Simulation summary

Compound & Space group & Theory & Result \\
\hline
Sc$_{4}$Ni$_{2}$In$_{5}$ & P2/m & DFT-r2SCAN & unit-cell volume 223.3 Å³; number of atoms in the cell 11 \\
Chevrel-phase YMo$_{6}$Se$_{8}$ & - & DFT-r2SCAN & unit-cell volume (hexagonal axes, 45 atoms) 927.0 Å³; volume per atom 20.60 Å³ \\
ordered Ge$_{0.375}$Si$_{0.625}$ & Amm2 & DFT-r2SCAN & unit-cell volume (16 atoms) 338.2 Å³ \\
Cs$_{3}$CrO$_{8}$ & I$\bar{4}$2m & DFT-PBEsol & unit-cell volume (24 atoms) 423.7 Å³ \\
Cs4ClBr3 & Pm-3m & r²SCAN+SOC & unit-cell volume 380.6 Å³; number of atoms in the cell 8; volume per atom 47.57 Å³ \\
TiV$_{5}$Pt$_{2}$ & P$\bar{4}$m2 & DFT-HSE06 & unit-cell volume (Z = 1) 110.7 Å³; volume per atom 13.84 Å³ \\
Ca$_{4}$FeWO$_{8}$ & Cmmm & PBE+U & unit-cell volume (28 atoms) 378.0 Å³ \\
RhCuAl & P3m1 & DFT-PBEsol & unit-cell volume (3 atoms) 39.70 Å³ \\